| Crystal | Symmetry | Case | Theory | Remark | E_f [eV atom⁻¹] | expt. |
|---|---|---|---|---|---|---|
| Cs3FeO4 | Cmm2 | - | r²SCAN+U | - | -1.39 | - |
| ScTeCl | C2/m, No. 12 | - | r²SCAN+rVV10 | - | -1.86 | - |
| LaBr3Cl2O4 | P2/m, No. 10 | - | r²SCAN+rVV10 | - | -0.71 | - |
| Pd2MgLiSb2 | I-42d, No. 122 | - | DFT-r2SCAN | - | -0.61 | - |
| O | Cmcm, No. 63 | spin polarization neglected | r²SCAN+D4 | - | 0.96 | - |
| Sn3ScF9 | R-3, No. 148 | - | r²SCAN+rVV10 | - | -2.99 | - |
| Ag2Yb | Imma, No. 74 | - | DFT-r2SCAN | - | -0.30 | - |
| FeTl3O6 | Ia-3, No. 206 | - | DFT-r2SCAN | - | -0.95 | - |
| N-melilite (Y2Si3N4O3) | - | - | DFT-PBE | doubtful: it includes the strain energy of another functional's geometry | -2.02 | - |
| Ba2Ca2As | C2/m | - | DFT-r2SCAN | - | -0.66 | - |
| ZrS2Br2 | C2/m, No. 12 | - | r²SCAN+rVV10 | - | -1.38 | - |
| CaBa2B6O12 | R-3, No. 148 | - | DFT-HSE06 | - | -2.82 | - |
| OsFe2V | F-43m, No. 216 | - | DFT-r2SCAN | - | -0.13 | - |
| Zn3Au2K | P6/mmm, No. 191 | - | DFT-r2SCAN | - | -0.23 | - |
| CdSeO3 | R-3c, No. 167 | - | DFT-r2SCAN | - | -0.57 | CdSeO3 (phase not stated): formation enthalpy -576.6 kJ/mol, or -1.195 eV/atom (298 K) |
| HfEuN2 | Fd-3m, No. 227 | - | DFT-r2SCAN | - | -1.73 | - |
| CdSiB2O6 | R-3, No. 148 | - | DFT-r2SCAN | - | -2.44 | - |
| Li2NiO3 | C2/m | - | r²SCAN+U | - | -1.60 | - |
| Al2Be3Si6O18 | P6/mcc, No. 192 | - | DFT-PBEsol | - | -2.90 | formation enthalpy -9007 kJ/mol (beryl, 298 K) |
| AlIr3LuCa | P-6m2, No. 187 | - | DFT-r2SCAN | - | -0.82 | - |
| CaCu5-type Cu5Y | - | - | DFT-r2SCAN | - | -0.20 | - |
| Ba3AsN | P6_3/mmc, No. 194 | - | r²SCAN+rVV10 | - | -1.07 | - |
| SrPoF4 | I4/mcm | - | DFT-r2SCAN | - | -2.96 | - |
| Pd2BeS3 | I-4m2, No. 119 | - | DFT-r2SCAN | - | -0.70 | - |
| Y3Si3F2 | Cmcm, No. 63 | - | r²SCAN+rVV10 | - | -1.98 | - |
| SnP2Se6 | P-31c, No. 163 | - | r²SCAN+rVV10 | - | -0.23 | - |
| Zn5Lu2K3Ge5 | P-6m2, No. 187 | - | DFT-r2SCAN | - | -0.36 | - |
| MoNb4Sb4 | I4/m, No. 87 | - | DFT-r2SCAN | - | -0.30 | - |
| Cu2KS2 | Pnnm, No. 58 | - | rev-vdW-DF2 | - | -0.56 | - |
| VTiC2 | R-3m, No. 166 | - | DFT-r2SCAN | - | -0.83 | - |
| Al2PSb | R3m, No. 160 | - | DFT-PBEsol | - | -0.26 | - |
| ZrTe3 | P2_1/m, No. 11 | - | DFT-PBE | - | -0.71 | - |